r²SCAN run on Y3IrPt2Zn3 (space group P-62m) finished: cell volume = 174.3 Å³, number of formula units Z = 1, volume per atom = 19.37 Å³
PET-OMAD-S+D3(BJ) (machine-learned potential) run on Be2LuN2Cl (space group P-6m2) finished: cell volume = 64.24 Å³, number of atoms in the cell = 6, volume per atom = 10.71 Å³